DFT results

Nb₂O₈Pb₃ [No. 5] / PET-OMat-S (machine-learned potential) / unit cell volume (26 atoms) 456.4 Å³
InLuO₃ [No. 148] / SevenNet-l3i5 (machine-learned potential) / cell volume (hexagonal axes) 403.4 Å³ / number of formula units Z 6 / volume per atom 13.45 Å³
GeHgRb₂Se₄ [No. 82] / PET-OMat-S (machine-learned potential) / cell volume V 547.2 Å³ / number of formula units Z 2 / volume per atom 34.20 Å³
CrCuO₄ [No. 63] / PBE / cell volume V (24 atoms) 299.5 Å³
In3GaSb2P2 [Cmm2] / PBEsol / cell volume (16 atoms) 452.2 Å³
AsLaPRh₂ [No. 107] / PBEsol / cell volume V 176.6 Å³ / number of atoms in the cell 10
Ga₂O₇V₂ [No. 12] / PBEsol / cell volume 253.9 Å³ / number of atoms in the cell 22 / volume per atom 11.54 Å³
BiK₂Te₄Y [No. 10] / r²SCAN+rVV10 / unit cell volume (8 atoms) 285.8 Å³